At the r2SCAN+U and HSE06 level, BaFe2F8 [C2] (remark: signs depend on the cell's orientation) shows a piezoelectric stress coefficient (e34) of -0.28 C/m² and a piezoelectric stress coefficient (e36) of -0.05 C/m².

At the r2SCAN and PBEsol+U level, AgCrHfS<sub>4</sub> [Cm] (remark: signs depend on the cell's orientation) shows a piezoelectric stress coefficient (e11) of 0.06 C/m², a piezoelectric stress coefficient (e12) of -0.04 C/m², a piezoelectric stress coefficient (e13) of 0.04 C/m², a piezoelectric stress coefficient (e15) of -0.09 C/m², a piezoelectric stress coefficient (e24) of 0.03 C/m² and a piezoelectric stress coefficient (e26) of 0.62 C/m².